First-principles data

Compound	Symmetry	Method	Result
AgGaCl5	No. 2	r²SCAN+rVV10	highest magnetic moment on any atom 0.36 μ_B; magnetization 0.00 T; energy gain of the FM state over the most stable alternative spin configuration -11 meV per magnetic atom
Na6Mn2Cl11	No. 2	r²SCAN+U	highest magnetic moment on any atom 4.18 μ_B; magnetization 0.00 T; absolute spin polarisation at the Fermi level 0.0 %; energy gain of the FM state over the most stable alternative spin configuration -8 meV per magnetic atom
K2CoO3	No. 12	r²SCAN+rVV10	highest magnetic moment on any atom 2.69 μ_B; magnetization 0.00 T; energy gain of the FM state over the most stable alternative spin configuration -105 meV per magnetic atom
Li2MnFe2O5	P1	DFT (r2SCAN)	highest magnetic moment on any atom 3.61 μ_B; magnetization 0.00 T; energy gain of the FM state over the most stable alternative spin configuration -394.9 meV per magnetic atom